Mg₅SSe₄ (Immm, #71) | MS2 (remark: doubtful) | electron effective mass m* 0.30 m_e
CaLaFeCrO6 (Pc) | r2SCAN+U | electron effective mass m* 17.00 m_e
KBa₂AcF₈ (potassium barium actinium fluoride) (I4̄m2, #119) | r²SCAN | electron effective mass m* 0.53 m_e
Mg₂PbSiP₄ (I4̄, #82) | r²SCAN | electron effective mass m* 0.36 m_e